{"compound": "monoclinic LiTlTmCl5", "space_group": "C2/c, #15", "method": "r²SCAN+rVV10", "conventional cell volume [Å³]": 883.8, "number of atoms in the cell": 32}